When cubic RhNb3 (space group Pm-3n) is calculated with r²SCAN, the electron phonon coupling lambda is 0.43, the three lowest branches share of lambda is 11 %, the superconducting temperature is 0.54 K, the superconducting temperature anisotropic is 0.60 K, the superconducting temperature by McMillan's formula is 0.59 K and the superconducting temperature by Allen and Dynes formula is 0.60 K. Measurements on RhNb3 (Pm-3n) find a superconducting temperature of 2.64 K (A15).

When monoclinic Cu4AgF8 (space group C2/m) is calculated with r2SCAN+U, the mean Bader basin volume (Ag) is 21.6 Å³, the mean Bader basin volume (Cu) is 10.1 Å³ and the mean Bader basin volume (F) is 14.2 Å³.

We ran r²SCAN on tetragonal PdPtRhCr (space group P4mm) ((100) plane strained biaxially by -1.5%) and found that its volume is 14.0 Å³ per atom.

We ran r2SCAN shifted to the HSE06 gap on orthorhombic PtHgCuO4 (space group Imma) and found that its computed onset above band gap is 0.51 eV, its onset of direct absorption at 10 per μm is 2.61 eV, its direct absorption at 589 nm is 0.021 per μm and its efficiency of an ideal solar cell 0.5 μm thick by direct absorption is 12.1 %.

When orthorhombic TiLiF4 (space group Cmmm) is calculated with HSE, the computed least direct gap is 3.70 eV.

When LiNbO3-type ZnGeO3 (space group R3c) is calculated with r²SCAN, the electron Frohlich coupling is 1.23, the electron polaron binding is 92 meV, the electron polaron mass is 0.32 m_e, the hole Frohlich coupling is 4.32, the hole polaron binding is 338 meV and the hole polaron mass is 9.8 m_e.

When orthorhombic IrNi2Nb (space group Pmmn) is calculated with r²SCAN, the computed band gap with spin-orbit coupling is 0.00 eV.

We ran r²SCAN on triclinic Nb2ScZnN5 (space group P-1) and found that its net moment is 0.00 μB per atom.